Simulation summary

KBC$_{4}$N$_{4}$ in I4$_{1}$/a was studied in r²SCAN, where its ab-plane effective electron mass equals 14 m₀.
Within r²SCAN, Tl$_{3}$NbBr$_{2}$F$_{6}$ in P$\bar{3}$m1 is found to have an effective mass of electrons along the crystallographic c axis of 18 m₀.